{"compound": "LBGO stillwellite", "space_group": "P31", "system": "Ge vacancy defect (Vac_Ge), defect formation energy minimized over growth conditions", "method": "r2SCAN with HSE06 band edges", "E_f(q = -4, EF = E_VBM) [eV]": 14.95}